First-principles data

Compound & Symmetry & Theory & Result \\
\hline
Ag2ZrF7 & C2/c & r2SCAN & cell volume (40 atoms) 480.4 Å³ \\
Ti4GeN2 & Cmcm & PBEsol & conventional cell volume (28 atoms) 337.7 Å³ \\
MgScTiCSn & Pmmm & PBEsol & unit cell volume (5 atoms) 82.38 Å³ \\
NbBe & Pm-3m & r²SCAN+rVV10 & unit cell volume (2 atoms) 26.80 Å³; volume per atom 13.40 Å³ \\
MoNi8 & I4/mmm & r2SCAN & unit cell volume (Z = 2) 196.7 Å³ \\
thortveitite (scandium pyrosilicate) & C2/m, no. 12 & HSE06 & cell volume (Z = 2) 252.7 Å³; volume per atom 11.49 Å³ \\
Rb$_2$SeBr$_6$ & I4/mmm, no. 139 & PBE & unit cell volume 639.7 Å³; number of formula units Z 2; volume per atom 35.54 Å³ \\
InGaAl2P2Sb2 & P2 & MACE-MPA-0 (machine-learned potential) & volume of the conventional unit cell 210.5 Å³; number of formula units Z 1; volume per atom 26.31 Å³ \\
Na$_2$CdGe (sodium cadmium germanide) & P6$_3$/mmc, no. 194 & r2SCAN & conventional cell volume 204.2 Å³; number of atoms in the cell 8 \\
BaSrCuO$_2$Se & I4/mmm, no. 139 & r2SCAN & conventional cell volume (24 atoms) 456.6 Å³; volume per atom 19.02 Å³ \\
YGa$_3$Ge (yttrium gallium germanide) & Pnma, no. 62 & r2SCAN & volume of the unit cell 424.6 Å³; number of formula units Z 4 \\
cubic cesium trichlorogermanate & - & CHGNet 0.3.0 (machine-learned potential) & unit cell volume (Z = 1) 153.5 Å³; volume per atom 30.70 Å³ \\
SnGe (tin germanide) & Iba2, no. 45 & PBE & conventional cell volume (16 atoms) 445.5 Å³; volume per atom 27.85 Å³ \\
KGaTe$_2$ (potassium gallium telluride) & I$\bar{4}$2d, no. 122 & HSE06 & cell volume (16 atoms) 592.0 Å³; volume per atom 37.00 Å³ \\
Ti2CN & P4/mmm & PBEsol & unit cell volume (4 atoms) 38.33 Å³ \\
Nb2S & P4/nmm & rev-vdW-DF2 & unit-cell volume (6 atoms) 103.5 Å³ \\